We ran r2SCAN+rVV10 with HSE06 band edges on NaCl(100) on a SrGa4O7(110) substrate and found that its hole barrier from NaCl into SrGa4O7 is -0.708 eV and its electron barrier from SrGa4O7 into NaCl is 1.60 eV.

We ran r2SCAN+rVV10 with HSE06 band edges on R-3m NaYS2(0001) on P63/mmc MoTe2(0001) and found that its hole barrier from NaYS2 into MoTe2 is 0.345 eV and its electron barrier from MoTe2 into NaYS2 is 2.32 eV.

We ran r2SCAN+rVV10 with HSE06 band edges on cubic ZnS(110) on an Y6WO12(10-11) substrate, lattice match 2 and found that its hole barrier from ZnS into Y6WO12 is 0.929 eV and its electron barrier from Y6WO12 into ZnS is -0.0835 eV.

When Ba2PbO4(001) on a RbAu(110) substrate is calculated with r2SCAN+rVV10 with HSE06 band edges, the hole barrier from Ba2PbO4 into RbAu is -2.20 eV and the electron barrier from RbAu into Ba2PbO4 is 0.0295 eV.

We ran r2SCAN+rVV10 with HSE06 band edges on InGaAs2(100) [zincblende (110)] on an AgInS2(101) substrate and found that its hole barrier from InGaAs2 into AgInS2 is 0.791 eV and its electron barrier from AgInS2 into InGaAs2 is -0.104 eV.

When ZnFe2O4(100) on an InAs(100) substrate is calculated with r2SCAN+rVV10 with HSE06 band edges, the hole barrier from ZnFe2O4 into InAs is -1.62 eV and the electron barrier from InAs into ZnFe2O4 is 0.98 eV.

We ran r2SCAN+rVV10 with HSE06 band edges on BaMoO4(001) on a Cu3NbS4(100) substrate and found that its hole barrier from BaMoO4 into Cu3NbS4 is -2.75 eV and its electron barrier from Cu3NbS4 into BaMoO4 is 0.20 eV.

We ran r2SCAN+rVV10 with HSE06 band edges on P41212 MgAs4(100) on P4mm BaTiO3(110) and found that its hole barrier from MgAs4 into BaTiO3 is 2.77 eV and its electron barrier from BaTiO3 into MgAs4 is 0.89 eV.